First-principles data

Formula, Symmetry, Functional, Result, lab value
Pd5CuAl6, "Cmmm, orthorhombic", r²SCAN, E_hull 24 meV atom⁻¹; cohesive energy per atom 4.62 eV/atom; D(E_F) 0.26 per eV per atom; bare Sommerfeld coefficient 7.2 mJ/(mol K²); density ρ 7.48 g/cc, -
Ra2PtScO6, "Fm-3m, cubic", r²SCAN, E_hull 0.0 meV atom⁻¹; cohesive energy per atom 5.38 eV/atom; D(E_F) 0.50 per eV per atom; bare Sommerfeld coefficient 11.8 mJ/(mol K²); density ρ 9.29 g/cc; formation energy per atom including spin-orbit coupling -2.430 eV/atom, -
Hf4NbPd3, "P4/mmm, tetragonal", r²SCAN, E_hull 82 meV atom⁻¹; cohesive energy per atom 5.98 eV/atom; D(E_F) 0.98 per eV per atom; bare Sommerfeld coefficient 18.56 mJ/(mol K²); density ρ 12.62 g/cc; formation energy per atom including spin-orbit coupling -0.460 eV/atom, -
BaZn2SnSi, "I4mm, tetragonal", r²SCAN, E_hull 36 meV atom⁻¹; cohesive energy per atom 2.96 eV/atom; D(E_F) 0.18 per eV per atom; bare Sommerfeld coefficient 2.15 mJ/(mol K²); density ρ 5.96 g/cc; formation energy per atom including spin-orbit coupling -0.375 eV/atom, -
Mn2RuIr9, "P4/mmm, tetragonal", r²SCAN, E_hull 4 meV atom⁻¹; cohesive energy per atom 6.58 eV/atom; D(E_F) 0.76 per eV per atom; bare Sommerfeld coefficient 21.6 mJ/(mol K²); density ρ 19.23 g/cc; formation energy per atom including spin-orbit coupling -0.185 eV/atom, -
WMoCo, "Fddd, orthorhombic", r²SCAN, E_hull 119 meV atom⁻¹; cohesive energy per atom 5.99 eV/atom; D(E_F) 0.68 per eV per atom; bare Sommerfeld coefficient 4.77 mJ/(mol K²); density ρ 13.49 g/cc; formation energy per atom including spin-orbit coupling 0.120 eV/atom, -
Ba2Sn3Ge2, C2/m, r²SCAN, E_hull 82 meV atom⁻¹; cohesive energy per atom 3.59 eV/atom; D(E_F) 0.30 per eV per atom; bare Sommerfeld coefficient 4.97 mJ/(mol K²); density ρ 5.83 g/cc; formation energy per atom including spin-orbit coupling -0.501 eV/atom, -
Y5Ir2Sb, "I4/mcm, tetragonal", r²SCAN, E_hull 34 meV atom⁻¹; cohesive energy per atom 5.58 eV/atom; D(E_F) 0.83 per eV per atom; bare Sommerfeld coefficient 15.60 mJ/(mol K²); density ρ 7.78 g/cc; formation energy per atom including spin-orbit coupling -0.906 eV/atom, -
P2H4I3, "C2/c, monoclinic", r2SCAN+rVV10, E_hull 90 meV atom⁻¹; cohesive energy per atom 2.34 eV/atom; D(E_F) 0.04 per eV per atom; bare Sommerfeld coefficient 0.72 mJ/(mol K²); density ρ 3.58 g/cc; formation energy per atom including spin-orbit coupling -0.026 eV/atom, -
YbRh2Si2, "I4/mmm, tetragonal", r²SCAN, E_hull 0.0 meV atom⁻¹; cohesive energy per atom 5.57 eV/atom; D(E_F) 0.69 per eV per atom; bare Sommerfeld coefficient 8.15 mJ/(mol K²); density ρ 8.90 g/cc; formation energy per atom including spin-orbit coupling -1.130 eV/atom, "Sommerfeld coefficient 1420 mJ/(mol K²) (normal state, zero field)"
Fe4Rh3Pd2, "C2/m, monoclinic", r²SCAN, E_hull 104 meV atom⁻¹; cohesive energy per atom 4.90 eV/atom; D(E_F) 0.66 per eV per atom; bare Sommerfeld coefficient 13.86 mJ/(mol K²); density ρ 10.03 g/cc, -
Ba4Nb14O23, "Cmmm, orthorhombic", r²SCAN, E_hull 0.0 meV atom⁻¹; cohesive energy per atom 6.74 eV/atom; D(E_F) 0.24 per eV per atom; bare Sommerfeld coefficient 23.4 mJ/(mol K²); density ρ 6.83 g/cc, -
La3GeS2, "Immm, orthorhombic", r2SCAN+rVV10, E_hull 0.0 meV atom⁻¹; cohesive energy per atom 5.84 eV/atom; D(E_F) 0.33 per eV per atom; bare Sommerfeld coefficient 4.62 mJ/(mol K²); density ρ 5.64 g/cc, -
Hf3Zn5, "Cmcm, orthorhombic", r²SCAN, E_hull 37 meV atom⁻¹; cohesive energy per atom 3.55 eV/atom; D(E_F) 0.51 per eV per atom; bare Sommerfeld coefficient 9.60 mJ/(mol K²); density ρ 10.64 g/cc; formation energy per atom including spin-orbit coupling -0.239 eV/atom, -
CsGaH, "C2/m, monoclinic", r2SCAN+rVV10, E_hull 56 meV atom⁻¹; cohesive energy per atom 2.30 eV/atom; D(E_F) 0.06 per eV per atom; bare Sommerfeld coefficient 0.39 mJ/(mol K²); density ρ 4.17 g/cc, -
Tb4Bi3, I-43d, r2SCAN+rVV10, E_hull 43 meV atom⁻¹; D(E_F) 0.59 per eV per atom; bare Sommerfeld coefficient 9.73 mJ/(mol K²); density ρ 10.25 g/cc; M_tot (excl. 4f) 2.66 μB per formula unit; formation energy per atom including spin-orbit coupling -0.942 eV/atom, -
Ag5Al, "P-62m, hexagonal", r²SCAN, E_hull 24 meV atom⁻¹; cohesive energy per atom 3.02 eV/atom; D(E_F) 0.23 per eV per atom; bare Sommerfeld coefficient 3.30 mJ/(mol K²); density ρ 9.31 g/cc, -
BaRuZn3, "Pm-3m, cubic", r²SCAN, E_hull 27 meV atom⁻¹; cohesive energy per atom 2.72 eV/atom; D(E_F) 0.35 per eV per atom; bare Sommerfeld coefficient 4.15 mJ/(mol K²); density ρ 6.27 g/cc, -
VFe3Co, "P21/m, monoclinic", r²SCAN, E_hull 35 meV atom⁻¹; cohesive energy per atom 4.81 eV/atom; D(E_F) 0.48 per eV per atom; bare Sommerfeld coefficient 5.65 mJ/(mol K²); density ρ 7.74 g/cc, -
TlCuUTe4, P21/m, r2SCAN+rVV10, E_hull 41 meV atom⁻¹; cohesive energy per atom 3.74 eV/atom; D(E_F) 0.20 per eV per atom; bare Sommerfeld coefficient 3.29 mJ/(mol K²); density ρ 8.05 g/cc; formation energy per atom including spin-orbit coupling -0.512 eV/atom, -
LaNiGeSi, "Cmcm, orthorhombic", r²SCAN, E_hull 0.0 meV atom⁻¹; cohesive energy per atom 5.14 eV/atom; D(E_F) 0.40 per eV per atom; bare Sommerfeld coefficient 3.76 mJ/(mol K²); density ρ 6.67 g/cc, -
BaAg2Zn, "R3m, rhombohedral", r²SCAN, E_hull 61 meV atom⁻¹; cohesive energy per atom 2.51 eV/atom; D(E_F) 0.50 per eV per atom; bare Sommerfeld coefficient 4.68 mJ/(mol K²); density ρ 6.56 g/cc, -
PuZrF6, "Fm-3m, cubic", r²SCAN, E_hull 163 meV atom⁻¹; cohesive energy per atom 5.61 eV/atom; D(E_F) 0.26 per eV per atom; bare Sommerfeld coefficient 4.96 mJ/(mol K²); density ρ 4.22 g/cc; formation energy per atom including spin-orbit coupling -3.791 eV/atom, -
Zr4PdZn, "I422, tetragonal", r²SCAN, E_hull 25 meV atom⁻¹; cohesive energy per atom 5.06 eV/atom; D(E_F) 0.97 per eV per atom; bare Sommerfeld coefficient 13.68 mJ/(mol K²); density ρ 7.40 g/cc, -